* Ca2SiS4 [P21/m, #11]: PBEsol cell volume V 300.9 Å³, number of atoms in the cell 14, volume per atom 21.49 Å³
* Ca2ZrSnO6 [I4/m, #87]: SevenNet-l3i5 (machine-learned potential) cell volume V (Z = 2) 267.1 Å³